| compound | symmetry | theory | remark | result |
|---|---|---|---|---|
| ScCrH2 | Pmmm | DFT (PBEsol) | another spin order may be lower | net moment 2.12 μB/formula unit |
| CsO6Ru3 | P21/m, no. 11 | r2SCAN+U | - | total spin moment 0.00 μB per formula unit |
| F6Mg2NaRb | Amm2, no. 38 | DFT (r2SCAN) | - | net magnetic moment 0.00 μB per formula unit |
| Ge2STe | R3m, no. 160 | DFT (PBE) | - | net magnetic moment 0.00 μB per formula unit |
| Be2Ga5Hf12Sb9Ti8 | P-62m, no. 189 | DFT (PBEsol) | - | net magnetic moment per formula unit 0.00 μB |
| CCrNbSi | R3m, no. 160 | DFT (PBE) | another spin order may be lower | magnetic moment 0.62 μB/formula unit |
| Ca3GeSe4 | R-3m, no. 166 | r2SCAN+rVV10 | - | magnetic moment 0.00 μB per formula unit |
| AmMo2O8Tl | P4/nnc, no. 126 | DFT (r2SCAN) | - | magnetic moment 6.0 μB per formula unit |
| Br2GdI | C2/m, no. 12 | rev-vdW-DF2 | - | net moment per formula unit 0.00 μB |
| MnCu4S5 | I-4 | BEEF-vdW | other calculations of this phase find no net moment | net moment 1.06 μB/formula unit |
| NbNi8 | I4/mmm, no. 139 | DFT (PBEsol) | - | total spin moment 0.84 μB per formula unit |
| Rh5HgSn6 | P4/mmm | DFT (r2SCAN) | - | total spin moment 0.00 μB/formula unit |